| Compound | Symmetry | Method | Remark | Result |
|---|---|---|---|---|
| MgNiPI | Pmm2 | PBEsol | - | unit-cell volume (Z = 1) 94.71 Å³ |
| Zn2Ga2N2SO | Pm | MS1 | - | unit cell volume 108.0 Å³; number of atoms in the cell 8; volume per atom 13.50 Å³ |
| TiVMo2O6 (titanium vanadium molybdenum oxide) | R3 | PBEsol | doubtful: it relaxed to a cell whose proportions differ from the given one's by over 8% | unit cell volume (hexagonal axes, 30 atoms) 304.9 Å³; volume per atom 10.16 Å³ |
| La2IrSi2 (lanthanum iridium silicide) | P4/mbm | PBE | - | volume of the unit cell (Z = 2) 211.7 Å³ |
| Ag5Te4 (silver telluride) | I4/m | r²SCAN+rVV10 | - | volume of the unit cell 428.2 Å³; number of atoms in the cell 18; volume per atom 23.79 Å³ |
| Hf-Be compound HfBe | Cmmm | PBEsol | - | unit-cell volume (4 atoms) 59.06 Å³ |
| YNi3Fe4O12 (yttrium nickel iron oxide) | Im-3 | r2SCAN | - | unit-cell volume (Z = 2) 388.4 Å³ |
| Mg-Pt-In compound MgPt2In | Cmcm | HISS | - | unit cell volume (16 atoms) 263.7 Å³; volume per atom 16.48 Å³ |